Simulation summary

orthorhombic Zr3SnO8 (Immm, orthorhombic)
functional: r2SCAN meta-GGA
heat of formation: -3.26 eV per atom

orthorhombic ScNbFe2CoSi (Cmc21, orthorhombic)
functional: revTPSS
theoretical density: 7.10 g/cm^3
DOS at the Fermi level: 0.80 per eV per atom